Calculated properties

At the HSE06+D3 level, C₁₂H₈AgN₅O₃ (C2, no. 5) shows a unit cell volume of 650.4 Å³ and a number of formula units Z of 2. At the r²SCAN level, SrScCl5 (P21/c) shows a unit cell volume of 811.7 Å³, a number of atoms in the cell of 28 and a volume per atom of 28.99 Å³. At the PBE level, CoCuAl₂ (P4/mmm, no. 123) shows a unit cell volume (Z = 1) of 50.02 Å³. At the r²SCAN level, Hf₈N₅ (P4̄m2, no. 115) shows a unit cell volume (Z = 1) of 185.2 Å³ and a volume per atom of 14.25 Å³. According to r2SCAN+rVV10, KTe₂I₈ (C2/m, no. 12) has a unit cell volume of 929.1 Å³, a number of atoms in the cell of 22 and a volume per atom of 42.23 Å³. At the r²SCAN level, KSi₂BS₆ (P1, no. 1) shows a unit cell volume (10 atoms) of 209.6 Å³ and a volume per atom of 20.96 Å³. According to PBEsol, ScZr₂ZnN (P4/mmm, no. 123) has a unit cell volume of 83.76 Å³ and a number of atoms in the cell of 5. According to r2SCAN+rVV10, Mg4Be3Si3O13 (P-43n) has a unit cell volume of 499.1 Å³, a number of atoms in the cell of 46 and a volume per atom of 10.85 Å³. At the PET-OMat-S (machine-learned potential) level, Cu₂ZnGeS₃Te (Aem2, no. 39) shows a unit cell volume of 673.6 Å³ and a number of formula units Z of 4. At the PBE level, B2 nickel monoaluminide shows a unit cell volume (2 atoms) of 24.15 Å³. At the PBEsol level, CaAuAgIn (F-43m) shows a unit cell volume (16 atoms) of 329.8 Å³. According to r²SCAN, KVO₃·H₂O (Pnma, no. 62) has a unit cell volume (32 atoms) of 400.3 Å³. According to PBE, carbon dioxide phase V has a unit cell volume of 93.78 Å³ and a number of atoms in the cell of 12. At the vdW-DF3-opt1 level, Zr₄W (P1̄, no. 2) shows a unit cell volume of 104.1 Å³, a number of atoms in the cell of 5 and a volume per atom of 20.83 Å³. At the PET-MAD-S 1.6 (machine-learned potential) level, CuAu-ordered Ga₂AsP shows a unit cell volume of 86.00 Å³, a number of formula units Z of 1 and a volume per atom of 21.50 Å³. At the r2SCAN+D3(BJ) level, Cu₂ZnSiSSe₃ (Cm, no. 8) shows a unit cell volume of 318.6 Å³ and a number of atoms in the cell of 16. At the r2SCAN+D3(BJ) level, ZrSn₂S₂Se₄ (Cm, no. 8) shows a unit cell volume (18 atoms) of 454.8 Å³. According to PBEsol, orthorhombic calcium titanium oxide (Pnma, no. 62) has a unit cell volume (20 atoms) of 221.1 Å³. At the PBEsol level, hcp yttrium (P6₃/mmc, no. 194) shows a unit cell volume of 62.35 Å³ and a number of atoms in the cell of 2. According to r2SCANh, Bi12In19ReO48 (C2) has a unit cell volume (160 atoms) of 2354 Å³. According to r2SCAN+rVV10, Dy₂CdTe₄ (Fd3̄m, no. 227) has a unit cell volume (56 atoms) of 1954 Å³. According to PBE, SnGe2O6 (C2) has a unit cell volume (18 atoms) of 282.1 Å³. At the r²SCAN level, Cd₄HgS₅ (Imm2, no. 44) shows a unit cell volume of 511.9 Å³, a number of formula units Z of 2 and a volume per atom of 25.59 Å³. At the r²SCAN level, V₃Mn₂C₂ (I4/mmm, no. 139) shows a unit cell volume of 153.0 Å³ and a number of formula units Z of 2. At the r2SCAN+rVV10 level, C₁₃H₁₇N₃O₄ (P1̄, no. 2) shows a unit cell volume (Z = 2) of 626.8 Å³. According to r²SCAN, Ta2SnO6 (C2/c) has a unit cell volume (36 atoms) of 468.9 Å³. According to r²SCAN, Li₃TaTe₄ (I4̄2m, no. 121) has a unit cell volume of 517.3 Å³ and a number of atoms in the cell of 16. According to SevenNet-l3i5 (machine-learned potential), monoclinic hafnia (P2₁/c, no. 14) has a unit cell volume of 140.3 Å³ and a number of atoms in the cell of 12. According to LDA, alpha-copper indium diselenide has a unit cell volume (16 atoms) of 372.8 Å³. At the EAM (force field) level, α-zirconium shows a unit cell volume of 46.37 Å³ and a number of atoms in the cell of 2. According to MACE-MPA-0 (machine-learned potential), YNbO₄ (yttrium niobate) (P4̄m2, no. 115) has a unit cell volume (Z = 1) of 70.76 Å³ and a volume per atom of 11.79 Å³. According to PET-OMAD-S (machine-learned potential), BAlN₂ (P4̄m2, no. 115) has a unit cell volume (Z = 1) of 32.27 Å³ and a volume per atom of 8.067 Å³.